With LDA, we obtain for intermetallic NbRh$_{2}$Al (P4/mmm) a cell volume V of 55.92 Å³, a number of atoms in the cell of 4 and a volume per atom of 13.98 Å³. With r²SCAN, we obtain for SrTcO3 (Pm-3m) a cell volume V of 62.15 Å³ and a number of atoms in the cell of 5.